Simulation summary

At the GAM level, Cu₂S₂Sc₂SeTe (space group Cm) shows a unit cell volume (16 atoms) of 358.5 Å³. At the HSEsol level, CuPdTe₄ (space group P2/m) shows a unit cell volume (6 atoms) of 141.8 Å³. According to r2SCAN+rVV10, AsBa₂InSe₅ (space group Cmc2₁) has a conventional cell volume (36 atoms) of 1040 Å³. At the r2SCAN+rVV10 level, ErAuSb (space group F-43m) shows a unit cell volume of 299.6 Å³ and a number of atoms in the cell of 12. At the HSE06 hybrid DFT level, BiLaO₆Zr (space group P312) shows a unit cell volume of 136.1 Å³ and a number of atoms in the cell of 9. At the BEEF-vdW level, Rb2TlKH4 (space group Cmmm) shows a cell volume V (16 atoms) of 410.5 Å³. At the r2SCAN meta-GGA level, Cr₅W (space group Cmmm) (remark: doubtful) shows a conventional cell volume (12 atoms) of 159.0 Å³ and a volume per atom of 13.25 Å³. At the r2SCAN+rVV10 level, Ba₂InS₅Zr (space group Cmc2₁) shows a cell volume V (Z = 4) of 919.4 Å³. At the r2SCAN meta-GGA level, N₄Sc₂Zr₃ (space group P-3m1) shows a unit-cell volume (9 atoms) of 118.2 Å³ and a volume per atom of 13.13 Å³. According to r2SCAN meta-GGA, CuMgNi (space group Imma) has a volume of the conventional unit cell (12 atoms) of 160.6 Å³. According to r2SCAN meta-GGA, IrNaO₈Ru₃ (space group Cm) has a unit cell volume of 289.6 Å³ and a number of atoms in the cell of 26. At the r2SCAN meta-GGA level, K₃O₆SbSr₂ (space group C2/m) shows a conventional cell volume (Z = 2) of 398.6 Å³ and a volume per atom of 16.61 Å³. At the MACE-MPA-0 (machine-learned potential) level, EuAu3Ga (space group I4mm) (remark: doubtful: it relaxed to a cell whose proportions differ from the given one's by over 8%) shows a unit cell volume of 223.0 Å³ and a number of formula units Z of 2. According to r2SCAN meta-GGA, CaScMg4Cu4 (space group P-1) has a cell volume of 198.4 Å³, a number of atoms in the cell of 10 and a volume per atom of 19.84 Å³. According to r2SCAN+rVV10, alpha-HgS has a unit cell volume of 144.3 Å³ and a number of formula units Z of 3. At the MACE-MPA-0 (machine-learned potential) level, LaNaO₆Zr₂ (space group P4/mmm) shows a conventional cell volume of 143.7 Å³ and a number of formula units Z of 1.